First-principles data

At the HSE06+BSE level, BaHfAsPO8 in Cm, #8 ((100)-plane biaxial strain: +2.4%) shows an electron–hole binding energy of the lowest direct excitonic state of 1.530 eV, a first bright exciton energy E_X of 4.810 eV and a real part of the complex refractive index at 589 nm with excitonic effects of 1.800.
At the HSE06+BSE level, COSe in R3m, #160 ((10-10)-plane biaxial strain: +1.5%) shows an electron–hole binding energy of the lowest direct excitonic state of 3.667 eV and a first bright exciton energy E_X of 4.013 eV.
According to HSE06+BSE, beryllium selenide in P-3m1, #164 (in the unit cell of BeS) has an electron–hole binding energy of the lowest direct excitonic state of 0.351 eV and a real part of the complex refractive index at 589 nm with excitonic effects of 2.635.
According to HSE06+BSE, β-dialuminium titanium pentaoxide in Cmcm, #63 ((100)-plane biaxial strain: +0.75%) has an electron–hole binding energy of the lowest direct excitonic state of 1.062 eV, a first bright exciton energy E_X of 3.999 eV and a real part of the complex refractive index at 589 nm with excitonic effects of 2.051. Experiment gives unstrained Al2TiO5 (Cmcm) a refractive index of 2.06 (at 589 nm, greatest principal value).
According to HSE06+BSE, BaB2GeO6 in R-3, #148 has an electron–hole binding energy of the lowest direct excitonic state of 1.039 eV and a real part of the complex refractive index at 589 nm with excitonic effects of 1.857.
According to HSE06+BSE, KBaSeBr in P4/mmm, #123 (in the unit cell of KBaSeCl) has an electron–hole binding energy of the lowest direct excitonic state of 0.574 eV, a first bright exciton energy E_X of 2.613 eV and a real part of the complex refractive index at 589 nm with excitonic effects of 2.278.
According to HSE06+BSE, Ba2HfZrF12 in C222, #21 ((100)-plane biaxial strain: +1%) has an electron–hole binding energy of the lowest direct excitonic state of 2.466 eV, a first bright exciton energy E_X of 7.288 eV and a real part of the complex refractive index at 589 nm with excitonic effects of 1.619.
At the HSE06+BSE level, Ba2N6IBr in Pm shows an electron–hole binding energy of the lowest direct excitonic state of 1.519 eV and a real part of the complex refractive index at 589 nm with excitonic effects of 2.025.
At the HSE06+BSE level, tetrafluorogermane in C2/c, #15 (ε_biax = +3% in the (010) plane, all other strains zero) shows an electron–hole binding energy of the lowest direct excitonic state of 3.992 eV, a first bright exciton energy E_X of 5.143 eV and a real part of the complex refractive index at 589 nm with excitonic effects of 1.421.
At the HSE06+BSE level, CaMgC2N4 in P2/m, #10 shows an electron–hole binding energy of the lowest direct excitonic state of 0.972 eV and a real part of the complex refractive index at 589 nm with excitonic effects of 1.917.
At the HSE06+BSE level, CBrN in I4mm shows an electron–hole binding energy of the lowest direct excitonic state of 2.776 eV, a first bright exciton energy E_X of 3.881 eV and a real part of the complex refractive index at 589 nm with excitonic effects of 1.752.
According to HSE06+BSE, nitrogen monosulfide in P2_1/c, #14 (at 6 GPa) (remark: doubtful: a label or description may not fit the structure that was computed) has an electron–hole binding energy of the lowest direct excitonic state of 0.406 eV.
According to HSE06+BSE, wurtzite BeO in P63mc (at 2 GPa) has an electron–hole binding energy of the lowest direct excitonic state of 0.667 eV, a first bright exciton energy E_X of 8.957 eV and a real part of the complex refractive index at 589 nm with excitonic effects of 1.791. Experiment gives BeO (bromellite (wurtzite type), P63mc) at ambient pressure a refractive index of 1.719 (at 589 nm). Experiment gives BeO (wurtzite, P63mc) at ambient pressure an exciton binding energy of 175 meV.
At the G0W0+BSE level, CaClI in C2/m, #12 (+3% uniaxial deformation along [001], cell otherwise fixed) shows an electron–hole binding energy of the lowest direct excitonic state of 1.093 eV, a first bright exciton energy E_X of 5.713 eV and a real part of the complex refractive index at 589 nm with excitonic effects of 1.839.
At the HSE06+BSE level, KB2SbO6 in R-3, #148 shows an electron–hole binding energy of the lowest direct excitonic state of 1.601 eV, a first bright exciton energy E_X of 4.642 eV and a real part of the complex refractive index at 589 nm with excitonic effects of 1.731.
According to HSE06+BSE, lanthanum sulfoiodide in R-3m, #166 (remark: doubtful) has an electron–hole binding energy of the lowest direct excitonic state of 0.609 eV, a first bright exciton energy E_X of 3.457 eV and a real part of the complex refractive index at 589 nm with excitonic effects of 2.367.
At the G0W0+BSE level, SrC2 in C2/m (on the lattice of CaC2) shows an electron–hole binding energy of the lowest direct excitonic state of 0.581 eV and a real part of the complex refractive index at 589 nm with excitonic effects of 2.053.
At the G0W0+BSE level, MgS2 in Pa-3, #205 ((001)-plane biaxial strain: -2%) shows an electron–hole binding energy of the lowest direct excitonic state of 0.525 eV and a real part of the complex refractive index at 589 nm with excitonic effects of 2.344.
According to HSE06+BSE, PbCdF4 in P4/mmm, #123 (at 10 GPa) has an electron–hole binding energy of the lowest direct excitonic state of 0.553 eV, a first bright exciton energy E_X of 4.722 eV and a real part of the complex refractive index at 589 nm with excitonic effects of 1.895.
At the HSE06+BSE level, CsNa2YCl6 in R3 shows an electron–hole binding energy of the lowest direct excitonic state of 1.938 eV, a first bright exciton energy E_X of 4.968 eV and a real part of the complex refractive index at 589 nm with excitonic effects of 1.780.
According to HSE06+BSE, C12H10Cl2ZnN2O4 in P-1, #2 has an electron–hole binding energy of the lowest direct excitonic state of 1.406 eV.
At the G0W0+BSE level, RbSr2TaO5 in Immm, #71 shows an electron–hole binding energy of the lowest direct excitonic state of 1.065 eV, a first bright exciton energy E_X of 5.127 eV and a real part of the complex refractive index at 589 nm with excitonic effects of 1.982.
According to HSE06+BSE, K2TlBr3 in Immm, #71 has an electron–hole binding energy of the lowest direct excitonic state of 0.927 eV, a first bright exciton energy E_X of 3.564 eV and a real part of the complex refractive index at 589 nm with excitonic effects of 2.141.
According to G0W0+BSE, ferroelectric lithium metatantalate ((10-10)-plane biaxial strain: +1.6%) has an electron–hole binding energy of the lowest direct excitonic state of 0.530 eV and a real part of the complex refractive index at 589 nm with excitonic effects of 2.253. When unstrained LiTaO3 (trigonal, R3c) is measured, the refractive index is 2.176 (at 633 nm).
At the HSE06+BSE level, CsIF6 in R-3m shows an electron–hole binding energy of the lowest direct excitonic state of 2.560 eV, a first bright exciton energy E_X of 2.784 eV, a strong optical absorption onset E_onset at 10 μm⁻¹ of 2.694 eV, a reflectance R at λ = 589 nm of 6.506 % and a RI at 589 nm of 1.685.
According to HSE06+BSE, argyrodite Li6PO5Br ((001)-plane biaxial strain: +0.5%) has an electron–hole binding energy of the lowest direct excitonic state of 0.849 eV, a first bright exciton energy E_X of 6.205 eV and a real part of the complex refractive index at 589 nm with excitonic effects of 1.774.
According to HSE06+BSE, PCl3 in P63 (at 1 GPa) has an electron–hole binding energy of the lowest direct excitonic state of 1.606 eV, a first bright exciton energy E_X of 3.563 eV and a real part of the complex refractive index at 589 nm with excitonic effects of 1.950.
At the HSE06+BSE level, dilithium metasilicate in Cmc2_1, #36 shows an electron–hole binding energy of the lowest direct excitonic state of 1.394 eV, a first bright exciton energy E_X of 6.098 eV and a real part of the complex refractive index at 589 nm with excitonic effects of 1.672. Experiment gives Li2SiO3 (Cmc21) a refractive index of 1.584 (at 589 nm, least principal value).
According to HSE06+BSE, w-BN in P63mc (-2.4% uniaxial strain along [11-20]) has an electron–hole binding energy of the lowest direct excitonic state of 0.426 eV and a real part of the complex refractive index at 589 nm with excitonic effects of 2.200. Measurements on unstrained BN (hexagonal, P63/mmc) find an exciton binding energy of 130 meV. Measurements on unstrained BN (phase not stated) find a refractive index of 2.117 (at 589 nm, cation coordination 4, mean if anisotropic).
According to HSE06+BSE, Na2LiInBr2Cl4 in P1, #1 (+1.6% uniaxial deformation along [100]) has an electron–hole binding energy of the lowest direct excitonic state of 1.482 eV, a first bright exciton energy E_X of 3.434 eV and a real part of the complex refractive index at 589 nm with excitonic effects of 1.896.
At the HSE06+BSE level, SrCa2F6 in P-31m, #162 (ε_biax = +1.6% in the (0001) plane, all other strains zero) shows an electron–hole binding energy of the lowest direct excitonic state of 1.616 eV, a first bright exciton energy E_X of 6.994 eV and a real part of the complex refractive index at 589 nm with excitonic effects of 1.484.
According to HSE06+BSE, C6H5FN2 in P-1 (at 4.5 GPa) has an electron–hole binding energy of the lowest direct excitonic state of 1.456 eV, a first bright exciton energy E_X of 3.254 eV and a real part of the complex refractive index at 589 nm with excitonic effects of 1.995.